Crystal	Symmetry	Functional	Spin polarization P of the electric current [%]
Fr2AuO2	I4/mmm, no. 139	r2SCAN+rVV10	-100
Sr2RhO4	I4_1/acd, no. 142	r2SCAN	-100